First-principles data

crystal, symmetry, theory, result
Ni3Ga4, Ia-3d, DFT-r2SCAN, stiffness coefficient c11 236 GPa; stiffness coefficient c12 115 GPa; stiffness coefficient c44 78.9 GPa
Mo2CoNi, Pmm2, DFT-r2SCAN, stiffness coefficient c44 105 GPa; stiffness coefficient c55 31.1 GPa; stiffness coefficient c66 96.2 GPa
BaSrMgP2, Cmc21, r2SCAN+rVV10 and r2SCAN, stiffness coefficient c44 26.8 GPa; stiffness coefficient c55 36.4 GPa; stiffness coefficient c66 37.9 GPa
ScZr4Zn, P4/mmm, DFT-r2SCAN, stiffness coefficient c11 139 GPa; stiffness coefficient c12 43.3 GPa; stiffness coefficient c13 75.9 GPa; stiffness coefficient c33 105 GPa; stiffness coefficient c44 53.1 GPa; stiffness coefficient c66 34.7 GPa
Hf2TiAs3, P-3m1, DFT-r2SCAN, stiffness coefficient c11 206 GPa; stiffness coefficient c12 57.7 GPa; stiffness coefficient c13 84.7 GPa; stiffness coefficient c33 178 GPa; stiffness coefficient c44 100 GPa; stiffness coefficient c14 39.5 GPa
AgTaO(SeO3)2, Cmcm, r2SCAN+rVV10, stiffness coefficient c44 59.8 GPa; stiffness coefficient c55 46.0 GPa; stiffness coefficient c66 36.0 GPa
Ti7Mn2, C2/m, DFT-r2SCAN, stiffness coefficient c46 -8.6 GPa
Ir2Cu3Zn4, C2/m, DFT-r2SCAN, stiffness coefficient c44 72.8 GPa; stiffness coefficient c55 36.8 GPa; stiffness coefficient c66 87.6 GPa; stiffness coefficient c15 44.8 GPa; stiffness coefficient c25 -17.3 GPa; stiffness coefficient c35 -23.4 GPa